DFT results

At the r2SCAN level, monoclinic CaGa4O7 in C2/c shows a unit cell volume of 649.4 Å³ and a number of formula units Z of 4.
At the PBEsol level, triclinic ordered W0.8Mo0.2 in P-1 shows a unit cell volume (5 atoms) of 78.12 Å³.
At the HSE06 level, hexagonal Au3BaNi2 in P6/mmm shows a unit cell volume (6 atoms) of 114.8 Å³.
At the HSE06 level, orthorhombic AsBiK2Na4 in Pmm2 shows a unit cell volume (8 atoms) of 265.3 Å³ and a volume per atom of 33.16 Å³.